MACE-MPA-0+D3(BJ) (machine-learned potential) gives hexagonal SiHBr3 (P63, No. 173) a cell volume (10 atoms) of 297.8 Å³ and a volume per atom of 29.78 Å³.
hybrid DFT (HSE06) predicts that triclinic MgGaAlS3Te (P1, No. 1) has a volume of the unit cell of 173.0 Å³, a number of atoms in the cell of 7 and a volume per atom of 24.71 Å³.